{"compound": "C17H16N2", "space_group": "P-1", "method": "r2SCAN+rVV10", "elastic modulus c11 [GPa]": 20.2, "elastic modulus c12 [GPa]": 7.1, "elastic modulus c13 [GPa]": 8.6, "elastic modulus c22 [GPa]": 18.8, "elastic modulus c23 [GPa]": 6.1, "elastic modulus c33 [GPa]": 24.2}
{"compound": "Ba3Au2Al7", "space_group": "R-3m", "method": "r2SCAN", "elastic modulus c11 [GPa]": 94.9, "elastic modulus c12 [GPa]": 25.4, "elastic modulus c13 [GPa]": 39.5, "elastic modulus c33 [GPa]": 101, "elastic modulus c44 [GPa]": 36.6, "elastic modulus c14 [GPa]": -4.0}
{"compound": "LaRh6Sb4", "space_group": "P-6m2", "method": "r2SCAN", "elastic modulus c11 [GPa]": 229, "elastic modulus c12 [GPa]": 134, "elastic modulus c13 [GPa]": 127, "elastic modulus c33 [GPa]": 230, "elastic modulus c44 [GPa]": 52.6}